Computed values

LDA+SOC predicts that rock-salt BaSe (space group Fm-3m) (-1% uniaxial strain along [111]) has a strain energy of 0.448 meV/atom and a σ_uniaxial (tensile > 0) of -0.404 GPa.
HSE gives K2TeI4 (space group P4/mmm) a computed band-gap energy of 1.62 eV.
r²SCAN+D4 gives Ti(SCN)2Cl2 (space group P2/c) a density ρ of 1.89 g/cc and a ΔE vs. competing phases of 199 meV/atom.
r²SCAN gives Li3LuF6 (space group Pmn2_1) a density ρ of 5.10 g/cc and a cohesive energy (E_coh) of 5.06 eV atom⁻¹.